DFT results

monoclinic Sr2Sb2O2Se3 (space group C2/m) by MACE-MPA-0 (machine-learned potential) → volume of the unit cell 441.1 Å³, number of formula units Z 2
trigonal Ti2SiCN2 (space group P3m1) by PET-OMat-S (machine-learned potential) → volume of the unit cell 55.59 Å³, number of formula units Z 1, volume per atom 9.265 Å³